DFT results

ordered Sn0.5Ge0.5 (space group Amm2), under uniaxial strain of -1.5% in the [100] direction, other dimensions fixed
functional: PBEsol+SOC
density of states within about 0.2 eV of the Fermi level: 0.392 states/eV per atom

Ta2V2CN (space group Imm2)
functional: HSE06
density of states within about 0.2 eV of the Fermi level: 0.562 states/eV per atom

Hf4Ir (space group Ibam), keeping the Hf4Co lattice
functional: PBEsol
density of states within about 0.2 eV of the Fermi level: 1.102 states/eV per atom

IrCu2 (space group P-62m)
functional: r2SCAN+rVV10
density of states within about 0.2 eV of the Fermi level: 0.567 states/eV per atom

Al3CdBi (space group P21/m)
functional: r2SCAN
density of states within about 0.2 eV of the Fermi level: 0.403 states/eV per atom

YFeGe (space group I4/mmm), (100) slab, film 6.0 angstroms in thickness
functional: HSE06
density of states within about 0.2 eV of the Fermi level: 0.435 states/eV per atom
spin polarisation near the Fermi level: 28.33 %
largest spin moment on one atom: 2.818 μB

Ir3Ni (space group Pmmm), (110) slab, film 4.4 angstroms in thickness
functional: LDA
density of states within about 0.2 eV of the Fermi level: 1.562 states/eV per atom

ZrV3P2 (space group I4mm)
functional: LDA
density of states within about 0.2 eV of the Fermi level: 0.857 states/eV per atom